compound; symmetry; case; functional; remark; result; expt.
Sr2PbO4-type Cd2SnO4; -; (100)-plane biaxial strain: +2.4%; MACE-MPA-0 (machine-learned potential); -; wavenumber of the lowest-lying optical phonon at the Brillouin zone centre (negative if imaginary) 58.64 cm-1; -
Lu2MoO6; C2/c, No. 15; -; HSE06 with spin-orbit coupling; -; "HSE06 direct–fundamental gap difference including SOC 0.00 eV; Eg(HSE06) − Eg(HSE06+SOC) 0.01 eV"; -
RhCu11; C2/m, No. 12; -; DFT-PBEsol; -; average volume per atom 12 Å³/atom; -
CaHf(BO3)2; R-3; ion: Mn2+; r²SCAN+U, scaled to measurement; -; r2SCAN+U-derived photon energy of Mn(II) emission 2.135 eV; -
BaMn2P2; I4/mmm; -; r²SCAN+SOC; -; "anisotropy constant K 0.38 MJ/m³; E_MAE 0.13 meV per magnetic atom"; -
Rb2TcF6; P-3m1, No. 164; -; DFT-r2SCAN; -; "band gap pressure coefficient -14.8 meV/GPa; calculated bandgap volume deformation potential αV 0.43 eV; calculated hydrostatic deformation potential of the lowest direct gap (dE/d ln V) 0.32 eV; fractional change in magnetic moment per fractional change in volume 0.01; bulk modulus (K) 29.4 GPa"; -
BaSrAs; P21/m, No. 11; -; r²SCAN+rVV10; -; "exfoliation energy (E_exf) 38.2 meV Å⁻²; E_exf 237 meV per atom; single-layer electronic density of states at the Fermi energy 0.91 per eV per atom; work function W of the 2D sheet 2.94 eV; layer thickness z_max − z_min from atomic coordinates 3.62 angstrom"; -
Ca2Pd3Cu; R-3m; -; DFT-HSE06; -; wavenumber of the lowest-lying optical phonon at the Brillouin zone centre (negative if imaginary) 61.09 cm-1; -
HgBeS2; I-42d, No. 122; substitutional Cl impurity at the S site, optimal growth conditions for forming the defect; r²SCAN with HSE06 band edges; further charges may be stable; "energy of formation for net charge +1 with the electron chemical potential at the VBM -0.82 eV; energy of formation for net charge -1 with the electron chemical potential at the VBM 3.77 eV"; -
α2-Ti3Al(10-10)/zinc-blende ZnTe(110); -; -; r²SCAN+rVV10; this method failed a lab check: work of separation; interface separation energy 1.70 J m-2; -
Tl(NH3)2Br; C2/c; -; r²SCAN+rVV10 shifted to the HSE06 gap; -; "refractive index at 589 nm for light polarized almost perpendicular to the bc plane 1.85; refractive index along the b axis at 589 nm 1.90; principal index of refraction at λ = 589 nm with vibration direction 4° from c 1.93"; -
Mg6IrPt2; P-3m1, No. 164; -; DFT-r2SCAN; -; "imaginary part of the interband dielectric function at 0.5 eV 54; imaginary part of the interband dielectric function at 0.75 eV 45; imaginary part of the interband dielectric function at 1 eV 51; imaginary part of the interband dielectric function at 1.25 eV 34; imaginary part of the interband dielectric function at 1.5 eV 21; imaginary part of the interband dielectric function at 2 eV 17"; -
cubic BAs; F-43m; -; r²SCAN+rVV10; -; "theoretical density 5.23 g/cm^3; E_hull (compound itself excluded from the hull) 7 meV per atom; cohesive energy 4.80 eV/atom"; density = 5.22 g/cm³
CaCrO(AsO4); C2/c; -; r²SCAN+U; -; "hole effective mass along the c axis 1.4 m₀; effective mass of holes normal to the (100) plane 15 m₀"; -
alpha-YSF; -; Y self-interstitial, optimal growth conditions for forming the defect; r²SCAN with HSE06 band edges; further charges may be stable; "energy of formation for net charge +3 with the electron chemical potential at the VBM -0.16 eV; energy of formation for net charge +2 with the electron chemical potential at the VBM 1.91 eV; energy of formation for net charge +1 with the electron chemical potential at the VBM 4.10 eV; energy of formation for net charge 0 with the electron chemical potential at the VBM 6.36 eV"; -
NdFe2Si2; I4/mmm, No. 139; -; DFT-r2SCAN; -; site-averaged Fe spin moment (incl. induced contributions) 2.54 μ_B; -
Te17Se12; P1, No. 1; -; DFT-HSE06; -; calculated min. direct gap 0.76 eV; -
rock-salt TaC; Fm-3m; +3% uniaxial strain along [111], other dimensions held; DFT-HSE06; -; calculated electronic band gap 0.0 eV; -
LiNb10O18(011) surface; P21/c, No. 14; outermost layer Li2O2, subsurface NbO4; DFT-r2SCAN; -; vacuum work function 4.2 eV; -
ordered TlSe0.5S0.5(011) surface; Fmmm, No. 69; -; DFT-r2SCAN; -; E_surf 0.2 J m-2; -
Ba6As2ON; P21/c, No. 14; -; r²SCAN+rVV10; -; ρλ figure of merit along the worst transport axis 65.9 ×10⁻¹⁶ Ω m²; -
HfSe2S; P21/m; -; r²SCAN+rVV10 shifted to the HSE06 gap; -; "calculated absorption onset energy minus bandgap 0.51 eV; photon energy hν at the 10 per micron onset of direct absorption 2.58 eV; direct absorption coefficient at 589 nm 5.9 per μm; ideal solar conversion efficiency of a 0.5 micron thick PV cell without phonon-assisted absorption 19.1 %"; -
MgGeSb2; I-42d, No. 122; substitutional Eu impurity at the Mg site; r²SCAN+rVV10 with HSE06 band edges; -; "N_unpaired (q = +1) 6; N_unpaired (q = 0) 7"; -
Y3RhIr2InSn2; Amm2, No. 38; 193Ir Mössbauer resonance; DFT-r2SCAN; -; Ir Mössbauer isomer shift with respect to iridium metal 1.05 mm/s; -
Sr2TeBr2; R-3m, No. 166; under uniaxial strain of +2.25% in the [0001] direction, other dimensions fixed; rev-vdW-DF2; -; wavenumber of the lowest-lying optical phonon at the Brillouin zone centre (negative if imaginary) 54.01 cm-1; -
Ni6BiSb; Cmmm, No. 65; -; PET-OMat-S (machine-learned potential); -; wavenumber of the lowest-lying optical phonon at the Brillouin zone centre (negative if imaginary) 57.79 cm-1; -
CaNiO3; P63mc, No. 186; -; DFT-HSE06; -; "calculated smallest direct gap 3.330 eV; hole conductivity effective mass (directional harmonic mean) 1.718 m₀"; -
Hf10MnSb5; I422; (110) surface; DFT-r2SCAN; -; vacuum work function 4.0 eV; -
LiGa; Fd-3m, No. 227; conduction electrons; r²SCAN+SOC; The undoped crystal's own electrons and holes change the coefficient by 10 μV/K or more up to 10²¹ per cm³ at 300 K, up to 10²¹ at 600 K and up to 10²¹ at 900 K, and the second set's often at heavier doping and lower temperature too. Those values hang on the overlap, and on giving electrons and holes the same relaxation time. r2SCAN can close a real gap. HSE06 gives these bands no gap; "Seebeck coefficient at 300 K and a carrier concentration of 1e+18 cm⁻³ -10 μV/K; Seebeck coefficient at 300 K and a carrier concentration of 1e+19 cm⁻³ -11 μV/K; Seebeck coefficient at 300 K and a carrier concentration of 1e+20 cm⁻³ -17 μV/K; Seebeck coefficient at 300 K and a carrier concentration of 1e+21 cm⁻³ -41 μV/K"; -
CsTa9W4GaBi4; P2/m; (001) surface; DFT-r2SCAN; -; E_surf 0.2 J m-2; -
CsRbTeSe; P3m1; -; r²SCAN+rVV10; -; "vib. free energy (50 K) 11 meV per atom; vib. free energy (100 K) 0.0 meV per atom; vib. free energy (200 K) -39 meV per atom; vib. free energy (298 K) -90 meV per atom; vib. free energy (600 K) -290 meV per atom; vib. free energy (1000 K) -616 meV per atom"; -
MgTiTa2O8; C2, No. 5; neutral vacancy on the Ta sublattice (8-fold site), supercell size: 48 atoms; DFT (LDA); -; "cell spin magnetic moment 1.05 μ_B; largest single-site spin moment (m_max) 0.274 μ_B"; -